hexagonal Al$_{5}$Ba$_{4}$InSr (space group No. 187) by r2SCAN → unsigned quadrupole coupling constant (QCC) of In 60.8 MHz, highest In NQR frequency 10.1 MHz
orthorhombic BaF$_{4}$H$_{2}$O$_{2}$Te (space group No. 31) by r2SCAN → unsigned quadrupole coupling constant (QCC) of H 0.249 MHz, highest H NQR frequency 0.192 MHz, electric field gradient V$_{zz}$ at Te -40.8 ×10²¹ V/m², EFG asymmetry parameter η at the Te site 0.48, electric field gradient V$_{zz}$ at O 10.8 ×10²¹ V/m², EFG asymmetry parameter η at the O site 0.99
LuPd2Si2 (space group I4/mmm) by r2SCAN → unsigned quadrupole coupling constant (QCC) of Pd 19.9 MHz, highest Pd NQR frequency 5.96 MHz, electric field gradient V$_{zz}$ at Si 0.07 ×10²¹ V/m², EFG asymmetry parameter η at the Si site 0.00
orthorhombic BiK$_{2}$NaSb$_{2}$ (space group No. 72) by r²SCAN+rVV10 → unsigned quadrupole coupling constant (QCC) of Na 0.586 MHz, highest Na NQR frequency 0.332 MHz, electric field gradient V$_{zz}$ at Bi -0.99 ×10²¹ V/m², EFG asymmetry parameter η at the Bi site 0.22, unsigned quadrupole coupling constant (QCC) of Bi 10.1 MHz, highest Bi NQR frequency 1.68 MHz